r2SCAN+U run on orthorhombic Rb₂AgCoO₄ (Amm2) finished: cell volume V (Z = 2) = 327.0 Å³, volume per atom = 20.44 Å³
MACE-MPA-0 (machine-learned potential) run on CoNi2Si6 (Immm) finished: conventional cell volume = 238.1 Å³, number of formula units Z = 2, volume per atom = 13.23 Å³
PET-OMAD-S (machine-learned potential) run on BeZnCdTe3 (Cc) finished: volume of the conventional unit cell (24 atoms) = 664.9 Å³
PBEsol run on tetragonal HfZrPt₂ (P4mm) finished: cell volume V (4 atoms) = 73.83 Å³, volume per atom = 18.46 Å³
OFR2 run on monoclinic ditantalum pentoxide (C2/m) (remark: doubtful: it relaxed to a cell whose proportions differ from the given one's by over 8%) finished: unit cell volume (14 atoms) = 241.5 Å³, volume per atom = 17.25 Å³
r²SCAN run on monoclinic Li₃ErY₂Se₆ (C2/m) finished: cell volume V (Z = 2) = 552.5 Å³
PBEsol run on La2NiSnO6 (P4/mmm) (remark: doubtful) finished: conventional cell volume (10 atoms) = 124.4 Å³
vdW-DF3-opt2 run on TlHF2 (R-3m) finished: unit cell volume (hexagonal axes) = 234.2 Å³, number of atoms in the cell = 12
PBEsol run on hexagonal CuCoS₂ (P6₃/mmc) finished: unit cell volume (Z = 2) = 124.2 Å³
r2SCAN+U run on orthorhombic Fe₁₀OF₁₉ (Amm2) finished: unit cell volume (60 atoms) = 724.8 Å³
PET-OMat-S (machine-learned potential) run on orthorhombic Hf₆CuAg₅ (Cmm2) finished: volume of the conventional unit cell (24 atoms) = 461.2 Å³
r²SCAN run on tetragonal UMgPt₆ (P4/mmm) finished: volume of the conventional unit cell = 131.6 Å³, number of atoms in the cell = 8
r²SCAN run on orthorhombic Hf₃Zr₃Al₄ (Cmmm) finished: unit cell volume = 801.6 Å³, number of formula units Z = 4
r²SCAN run on triclinic K₂NbO₃(OH) (P1) finished: unit-cell volume = 111.1 Å³, number of atoms in the cell = 8
PBE run on orthorhombic GaBO₂S (Ima2) finished: unit cell volume = 281.2 Å³, number of formula units Z = 4
r²SCAN run on tetragonal TaPt₂ (I4/mmm) finished: unit cell volume = 96.90 Å³, number of formula units Z = 2, volume per atom = 16.15 Å³